DFT-PBEsol predicts that PtLaSiN in No. 129 has a lowest optical phonon at the zone centre (negative if imaginary) of 73.07 cm⁻¹, a resistivity from phonons at 300 K (in the basal plane) of 38.22 μΩ cm, a resistivity from phonons at 300 K (along c) of 22.80 μΩ cm, an electron-phonon coupling constant λ of 0.334 and an electrons' mean free path at 300 K of 6.893 nm.
CHGNet 0.3.0 (machine-learned potential) predicts that intermetallic NbPt2 in No. 71 (+2% uniaxial strain along [010]) has a lowest optical phonon at the zone centre (negative if imaginary) of 20.60 cm⁻¹.
AM05 gives LiSr2AgO4 in P4/mmm (+3% uniaxial strain along [001]) a lowest optical phonon at the zone centre (negative if imaginary) of 92.15 cm⁻¹.
PET-MAD-S 1.6 (machine-learned potential) gives WInO4 (tungsten indium oxide) in No. 65 (+3% biaxial strain in the (001) plane) a lowest optical phonon at the zone centre (negative if imaginary) of 121.5 cm⁻¹.
DFT-r2SCAN gives WNbC2 (tungsten niobium carbide) in No. 25 a lowest optical phonon at the zone centre (negative if imaginary) of 172.3 cm⁻¹.
DFT-HSE06 predicts that intermetallic TaPd5 in No. 65 (+1.6% biaxial strain in the (010) plane) has a lowest optical phonon at the zone centre (negative if imaginary) of 80.78 cm⁻¹.
DFT-PBEsol predicts that intermetallic CaLaPd2Pb2 in No. 164 has a lowest optical phonon at the zone centre (negative if imaginary) of 43.46 cm⁻¹.
r²SCAN+D3(BJ) predicts that GdFClI in No. 160 has a lowest optical phonon at the zone centre (negative if imaginary) of 81.55 cm⁻¹.
DFT-r2SCAN gives coesite (SiO2) in C2/c (-0.5% biaxial strain in the (010) plane) a lowest optical phonon at the zone centre (negative if imaginary) of 81.80 cm⁻¹, a mean electronic relative permittivity of 2.544 and a long-wavelength refractive index (mean over directions) of 1.595. When unstrained SiO2 (amorphous) is measured, the electronic permittivity is 2.1. When unstrained SiO2 (coesite, C2/c) is measured, the refractive index is 1.596 (at 589 nm, mean index).
EAM (force field) predicts that intermetallic Ni2Ag3 in No. 139 has a lowest optical phonon at the zone centre (negative if imaginary) of 76.96 cm⁻¹.
HSE06+D3(BJ) gives ordered InSe0.75S0.25 in No. 160 (+2% biaxial strain in the (0001) plane, other dimensions held) a lowest optical phonon at the zone centre (negative if imaginary) of 21.02 cm⁻¹.
DFT-r2SCAN predicts that TiCrNiAl in F-43m (+1.2% uniaxial strain along [001]) has a lowest optical phonon at the zone centre (negative if imaginary) of 140.1 cm⁻¹.
DFT-HSE06 gives Ba2LaZrO6 (barium lanthanum zirconium oxide) in No. 12 a lowest optical phonon at the zone centre (negative if imaginary) of 62.68 cm⁻¹.
DFT-PBEsol gives W3RuCN3 in No. 187 a lowest optical phonon at the zone centre (negative if imaginary) of -150.4 cm⁻¹.
DFT-PBEsol gives In3PAsSb in No. 156 a lowest optical phonon at the zone centre (negative if imaginary) of 24.86 cm⁻¹.
DFT-PBEsol predicts that Mg2CdZnTe4 in P-4m2 (+3% biaxial strain in the (110) plane) has a lowest optical phonon at the zone centre (negative if imaginary) of 33.40 cm⁻¹.
MACE-MPA-0 (machine-learned potential) gives BaMn2Sb2 (barium manganese antimonide) in No. 139 (+1% uniaxial strain along [100]) (remark: not the ground state) a lowest optical phonon at the zone centre (negative if imaginary) of 49.61 cm⁻¹.
r²SCAN+D4 predicts that alpha-Li3N (-1% biaxial strain in the (0001) plane) has a lowest optical phonon at the zone centre (negative if imaginary) of -73.97 cm⁻¹, a mean electronic relative permittivity of 5.114 and a long-wavelength refractive index (mean over directions) of 2.261. When unstrained Li3N (P6/mmm) is measured, the refractive index is 2.12 (at 589 nm, only one index listed).
DFT-PBEsol gives MoTaC2 (molybdenum tantalum carbide) in No. 156 a lowest optical phonon at the zone centre (negative if imaginary) of 101.2 cm⁻¹.
DFT-r2SCAN predicts that intermetallic HfPdAl2 in No. 123 has a lowest optical phonon at the zone centre (negative if imaginary) of 113.1 cm⁻¹, a resistivity from phonons at 300 K (in the basal plane) of 12.17 μΩ cm, a resistivity from phonons at 300 K (along c) of 13.94 μΩ cm, an electron-phonon coupling constant λ of 0.318 and an electrons' mean free path at 300 K of 10.12 nm.
PET-OMAD-S (machine-learned potential) gives intermetallic TaRu2Cu in No. 225 a lowest optical phonon at the zone centre (negative if imaginary) of 152.5 cm⁻¹.
DFT-r2SCAN gives ilmenite-type MnNaCl3 a lowest optical phonon at the zone centre (negative if imaginary) of 87.20 cm⁻¹.
HSE12s predicts that intermetallic TaRh2Ni in No. 123 has a lowest optical phonon at the zone centre (negative if imaginary) of 121.1 cm⁻¹.
DFT-PBEsol gives BaLaNi2Sb2 (barium lanthanum nickel antimonide) in No. 164 a lowest optical phonon at the zone centre (negative if imaginary) of 56.63 cm⁻¹.
rVV10 gives W2O3I4 in No. 12 a lowest optical phonon at the zone centre (negative if imaginary) of 43.47 cm⁻¹.
DFT-PBEsol gives NaLiZnPbSe4 in Pc a lowest optical phonon at the zone centre (negative if imaginary) of 31.11 cm⁻¹.
SevenNet-l3i5 (machine-learned potential) gives ordered In1.5Ga0.5S1.5Se1.5 in No. 146 a lowest optical phonon at the zone centre (negative if imaginary) of 30.29 cm⁻¹.
DFT-PBEsol gives Hg7S6Se in No. 160 (remark: metallic, and in good metals electrons carry most of the heat; the lattice part leaves out scattering by electrons, so may be too high) a lowest optical phonon at the zone centre (negative if imaginary) of 14.89 cm⁻¹, a mean lattice thermal conductivity at 300 K of 1.013 W/(m K), a lattice thermal conductivity across the c axis at 300 K of 0.971 W/(m K) and a mean lattice thermal conductivity at 300 K with a single isotope of each element of 1.015 W/(m K).
DFT-PBEsol predicts that ordered Ba2Zn0.5Cd0.5 in No. 65 (-4.5% biaxial strain in the (001) plane, other dimensions held) has a lowest optical phonon at the zone centre (negative if imaginary) of 32.22 cm⁻¹.
SevenNet-l3i5 (machine-learned potential) gives Ti2AgH2 (titanium silver hydride) in No. 139 (on the lattice of Ti2FeH2) a lowest optical phonon at the zone centre (negative if imaginary) of 157.6 cm⁻¹.
DFT-PBEsol predicts that ordered Hf0.5Ti0.5RuO4 in No. 65 has a lowest optical phonon at the zone centre (negative if imaginary) of 92.45 cm⁻¹.
MACE-MPA-0 (machine-learned potential) predicts that CdMnCr4Se8 (cadmium manganese chromium selenide) in No. 216 (on the lattice of MgMnCr4Se8) has a lowest optical phonon at the zone centre (negative if imaginary) of 74.18 cm⁻¹.